DFT results

TlBiTe2 (space group R-3m), (0001) surface, ending in half a plane of Tl over Te by r2SCAN+rVV10 → outer atoms move out from slab middle (Tl) -0.30 Å
monoclinic PdSiSe3 (space group C2/m), (001) slab, top layer Se, then Si by r2SCAN+rVV10 → outer atoms move out from slab middle (Se) -0.02 Å
tetragonal Sr-Ir-Ga compound SrIrGa (space group P4/nmm), (001) slab, top layer Sr, then Ga by DFT-r2SCAN → outer atoms move out from slab middle (Sr) 0.00 Å
cation-ordered orthorhombic zinc titanium nitride, (110) slab, top layer TiN, then N by DFT-r2SCAN → outer atoms move out from slab middle (N) 0.11 Å, outer atoms move out from slab middle (Ti) -0.05 Å
ZrRuIrGa (space group F-43m), (110) surface, ending in ZrRuIrGa over ZrRuIrGa by DFT-r2SCAN → outer atoms move out from slab middle (Zr) 0.08 Å, outer atoms move out from slab middle (Ru) -0.12 Å, outer atoms move out from slab middle (Ir) -0.14 Å, outer atoms move out from slab middle (Ga) 0.11 Å
monoclinic SrAg2MnV2O8 (space group C2/c), (001) slab, top layer a half-occupied layer of SrO2, then V, O, AgO, O, Mn, O, AgO, O, V, SrO2 and V by r2SCAN+U → outer atoms move out from slab middle (O) 0.03 Å, outer atoms move out from slab middle (Sr) -0.32 Å
rhombohedral Sr-Au compound Sr3Au2 (space group R-3), (10-10) slab, top layer Sr2Au, then Au by DFT-r2SCAN → outer atoms move out from slab middle (Sr) -0.08 Å, outer atoms move out from slab middle (Au) -0.61 Å
orthorhombic Ta-Ru compound Ta11Ru (space group Immm), (100) slab, top layer Ta11Ru, then Ta11Ru by DFT-r2SCAN → outer atoms move out from slab middle (Ta) -0.07 Å, outer atoms move out from slab middle (Ru) -0.31 Å
Sc2GeS (space group R-3m), (0001) surface, ending in half a plane of S over Sc by DFT-r2SCAN → outer atoms move out from slab middle (S) -0.14 Å
trigonal barium aluminosilicate (space group P-3), (10-10) slab, top layer a half-occupied layer of BaO2, then AlSiO by DFT-r2SCAN → outer atoms move out from slab middle (Ba) 0.02 Å
hexagonal cesium nickel bromide (space group P6_3/mmc), (10-11) slab, top layer 0.5 Br (out of 2 Br), then a half-occupied layer of Ni, 1.5 Br (out of 2 Br) and CsBr by r2SCAN+U+rVV10 → outer atoms move out from slab middle (Br) 0.25 Å
rhombohedral tantalum diselenide (space group R-3m), (0001) slab, top layer Se, then Ta by r2SCAN+rVV10 → outer atoms move out from slab middle (Se) 0.00 Å
cubic Bi12NiO20 (bismuth nickel oxide) (space group I23), (110) slab, top layer a half-occupied layer of Bi, then 3 O by DFT-r2SCAN → outer atoms move out from slab middle (Bi) -0.28 Å
orthorhombic Na3AlP2 (sodium aluminum phosphide) (space group Ibam), (110) slab, top layer a half-occupied layer of Na, then Na by DFT-r2SCAN → outer atoms move out from slab middle (Na) -0.34 Å
tetragonal CaZr(AsO4)2 (space group I-4m2), (100) slab, top layer O, then O and CaZrAs2O4 by DFT-r2SCAN → outer atoms move out from slab middle (O) -0.10 Å
orthorhombic PbCrO(BO3) (space group Pnma), (100) slab, top layer O (out of 3 O), then B, 2 O (out of 3 O) and O by r2SCAN+U → outer atoms move out from slab middle (O) -0.75 Å